When Rh3Zr5H (P6_3/mcm) is calculated with a learned potential, quasi-harmonic to first order, at constant pressure, on a structure that the potential relaxed and DFT didn't, the MLIP-predicted specific heat at constant pressure at 300 K is 208.8 J/(mol K).
When ScAlB2O6 (R-3) is calculated with PET-OMAD, quasi-harmonic to first order, at constant pressure (on a structure that the potential relaxed and DFT didn't), the MLIP-predicted specific heat at constant pressure at 300 K is 154 J/(mol K).
When La4Ge3 (I-43d) is calculated with a learned potential, quasi-harmonic to first order, at constant pressure, on a structure that the potential relaxed and DFT didn't, the MLIP-predicted specific heat at constant pressure at 300 K is 171.5 J/(mol K).
When AlAuCa (Pnma) is calculated with a learned potential, quasi-harmonic to first order, at constant pressure, on a structure that the potential relaxed and DFT didn't, the MLIP-predicted specific heat at constant pressure at 300 K is 72.3 J/(mol K).
We ran PET-MAD, quasi-harmonic to first order, at constant pressure, on a structure that the potential relaxed and DFT didn't on Hf3Zr3IrAl2 (P-62m) and found that its MLIP-predicted specific heat at constant pressure at 300 K is 214.2 J/(mol K).
We ran PET-OMAD, quasi-harmonic to first order, at constant pressure (on a structure that the potential relaxed and DFT didn't) on zinc thioaluminate (ZnAl2S4) (I-42m) and found that its MLIP-predicted specific heat at constant pressure at 300 K is 152.6 J/(mol K).
We ran a learned potential, quasi-harmonic to first order, at constant pressure, on a structure that the potential relaxed and DFT didn't on Zn8Cu4Mg (I4/mmm) and found that its MLIP-predicted specific heat at constant pressure at 300 K is 322 J/(mol K).
When Y2S3 (R-3c) is calculated with PET-OMAD, quasi-harmonic to first order, at constant pressure (on a structure that the potential relaxed and DFT didn't), the MLIP-predicted specific heat at constant pressure at 300 K is 117.0 J/(mol K).